Computed values

crystal & space group & system & functional & result \\
\hline
zircon-type dysprosium vanadate & - & 300 K & r²SCAN & phonon frequency below which 50% of the heat is carried 65 cm^-1; phonon frequency below which 90% of the heat is carried 167 cm^-1 \\
InSnTe & R$\bar{3}$m & 600 K & r2SCAN+rVV10 & phonon frequency below which 50% of the heat is carried 27 cm^-1; phonon frequency below which 90% of the heat is carried 56 cm^-1 \\
Ti$_2$S & Pnnm & 600 K & r²SCAN & phonon frequency below which 50% of the heat is carried 105 cm^-1; phonon frequency below which 90% of the heat is carried 201 cm^-1 \\
In$_2$AlN$_3$ & Cmc2$_1$ & 300 K & r²SCAN & phonon frequency below which 50% of the heat is carried 62 cm^-1; phonon frequency below which 90% of the heat is carried 120 cm^-1 \\
BaCu$_2$V$_2$O$_8$ & I$\bar{4}$2d & 600 K & r²SCAN & phonon frequency below which 50% of the heat is carried 40 cm^-1; phonon frequency below which 90% of the heat is carried 242 cm^-1 \\
NASICON-type MnTi$_4$(PO$_4$)$_6$ & - & 300 K & r2SCAN+U & phonon frequency below which 50% of the heat is carried 75 cm^-1; phonon frequency below which 90% of the heat is carried 322 cm^-1 \\
CuMg$_5$O$_6$ & C2/m & 600 K & r²SCAN & phonon frequency below which 50% of the heat is carried 99 cm^-1; phonon frequency below which 90% of the heat is carried 371 cm^-1 \\
holmium oxychloride & P4/nmm & 600 K & r²SCAN & phonon frequency below which 50% of the heat is carried 93 cm^-1; phonon frequency below which 90% of the heat is carried 457 cm^-1 \\
scandium(III) telluride & Immm & 300 K & r2SCAN+rVV10 & phonon frequency below which 50% of the heat is carried 46 cm^-1; phonon frequency below which 90% of the heat is carried 114 cm^-1 \\
ordered SrHf$_{0.25}$Zr$_{0.75}$O$_3$ & P$\bar{1}$ & 300 K & r²SCAN & phonon frequency below which 50% of the heat is carried 65 cm^-1; phonon frequency below which 90% of the heat is carried 278 cm^-1 \\
lithium hexafluorobismuthate & R$\bar{3}$ & 300 K & r²SCAN & phonon frequency below which 50% of the heat is carried 37 cm^-1; phonon frequency below which 90% of the heat is carried 185 cm^-1 \\
EuIBr & Pnma & 300 K & r2SCAN+rVV10 & phonon frequency below which 50% of the heat is carried 37 cm^-1; phonon frequency below which 90% of the heat is carried 75 cm^-1 \\
ordered Mg$_{0.5}$Cd$_{0.5}$S & Cm & 300 K & r²SCAN & phonon frequency below which 50% of the heat is carried 35 cm^-1; phonon frequency below which 90% of the heat is carried 120 cm^-1 \\
ziesite (copper(II) pyrovanadate) & - & 300 K & r²SCAN & phonon frequency below which 50% of the heat is carried 62 cm^-1 \\
vacancy-ordered double perovskite cesium hexabromotellurate & - & 300 K & r2SCAN+rVV10 & phonon frequency below which 50% of the heat is carried 30 cm^-1; phonon frequency below which 90% of the heat is carried 200 cm^-1 \\
Mg$_2$Co$_3$O$_8$ & P$\bar{1}$ & 300 K & r2SCAN+U & phonon frequency below which 50% of the heat is carried 105 cm^-1; phonon frequency below which 90% of the heat is carried 216 cm^-1 \\
BaInIO$_6$ & P312 & 600 K & r²SCAN & phonon frequency below which 50% of the heat is carried 54 cm^-1; phonon frequency below which 90% of the heat is carried 158 cm^-1 \\
Zr$_2$Ru$_3$Sb$_2$ & R3m & 300 K & r²SCAN & phonon frequency below which 50% of the heat is carried 89 cm^-1; phonon frequency below which 90% of the heat is carried 170 cm^-1 \\
congolite (iron chlorine boracite) & - & 600 K & r2SCAN+U & phonon frequency below which 50% of the heat is carried 74 cm^-1; phonon frequency below which 90% of the heat is carried 304 cm^-1 \\
BaCaCdSb$_2$ & Cmc2$_1$ & 300 K & r2SCAN+rVV10 & phonon frequency below which 50% of the heat is carried 36 cm^-1; phonon frequency below which 90% of the heat is carried 98 cm^-1 \\
tetragonal Ba2YCu3O6 & P4/mmm & at 600 K & r²SCAN & phonon frequency below which 50% of the heat is carried 76 cm^-1; phonon frequency below which 90% of the heat is carried 311 cm^-1 \\
Ti & P6/mmm & at 600 K & r²SCAN & phonon frequency below which 50% of the heat is carried 170 cm^-1; phonon frequency below which 90% of the heat is carried 234 cm^-1 \\
Ba$_3$CaRu$_2$O$_9$ & P$\bar{3}$m1 & 600 K & r²SCAN & phonon frequency below which 50% of the heat is carried 59 cm^-1; phonon frequency below which 90% of the heat is carried 274 cm^-1 \\
GdPS & Pnma & 600 K & r²SCAN & phonon frequency below which 50% of the heat is carried 64 cm^-1; phonon frequency below which 90% of the heat is carried 146 cm^-1 \\
Hf$_3$Ni$_4$Bi$_2$Sb$_2$ & I$\bar{4}$2m & 300 K & r²SCAN & phonon frequency below which 50% of the heat is carried 43 cm^-1; phonon frequency below which 90% of the heat is carried 102 cm^-1 \\
Ti$_4$CN$_3$ & Pm$\bar{3}$m & 600 K & r²SCAN & phonon frequency below which 50% of the heat is carried 153 cm^-1; phonon frequency below which 90% of the heat is carried 240 cm^-1 \\
zirconium trichloride & C2/m & 300 K & r2SCAN+rVV10 & phonon frequency below which 50% of the heat is carried 40 cm^-1; phonon frequency below which 90% of the heat is carried 98 cm^-1 \\
hexagonal lanthanum(III) chloride & - & 300 K & r2SCAN+rVV10 & phonon frequency below which 50% of the heat is carried 47 cm^-1; phonon frequency below which 90% of the heat is carried 147 cm^-1 \\
Sr3PbNiO6 & R-3c & at 600 K & r2SCAN+U & phonon frequency below which 50% of the heat is carried 52 cm^-1; phonon frequency below which 90% of the heat is carried 180 cm^-1 \\
Ba3In2MoO9 & Immm & at 300 K & r²SCAN & phonon frequency below which 50% of the heat is carried 64 cm^-1; phonon frequency below which 90% of the heat is carried 202 cm^-1 \\
ordered Mg$_{0.5}$Zn$_{0.5}$O & P3m1 & 300 K & r²SCAN & phonon frequency below which 50% of the heat is carried 107 cm^-1; phonon frequency below which 90% of the heat is carried 252 cm^-1 \\
sodium hexachlororhodate & P$\bar{3}$1c & 300 K & r²SCAN & phonon frequency below which 50% of the heat is carried 29 cm^-1; phonon frequency below which 90% of the heat is carried 115 cm^-1 \\